Simulation summary

hexagonal CeNi3 (P6_3/mmc)
functional: DFT-r2SCAN
ρλ along the worst axis: 29.0 ×10⁻¹⁶ Ω m²
spin polarisation of the current: -14 %

monoclinic PdPtIn (P2_1/m)
functional: DFT-r2SCAN
ρλ along the worst axis: 11.8 ×10⁻¹⁶ Ω m²

Sc3Ag4Ge2Si2 (Immm)
functional: DFT-r2SCAN
ρλ along the worst axis: 69.2 ×10⁻¹⁶ Ω m²

monoclinic Hf2Zr4C3P3 (C2/c)
functional: DFT-r2SCAN
ρλ along the worst axis: 82.7 ×10⁻¹⁶ Ω m²